Simulation summary

compound; symmetry; theory; remark; formation energy from the elements [eV per atom]; observed
Ca2BN2H; R-3m, no. 166; HSE06 hybrid DFT; -; -1.03; -
Np2O2IBr; P4mm; r2SCAN+rVV10; -; -2.82; -
RbBaInAs2; C2/m, no. 12; r2SCAN+rVV10; -; -0.82; -
PbVO2(SeO3)F; Pbca, no. 61; r2SCANh; -; -1.85; -
LaCu3O4; Pm-3n; SevenNet-0 (machine-learned potential); -; -1.44; -
cadmium telluride; Pbca, no. 61; r2SCAN+rVV10; -; -0.46; CdTe (F-43m): formation enthalpy -93 kJ/mol
CdInPSe; R3m, no. 160; r2SCAN+rVV10; -; -0.52; -
HgSnSe; Cmme; r2SCAN-L; doubtful: it includes the strain energy of another functional's geometry; -0.26; -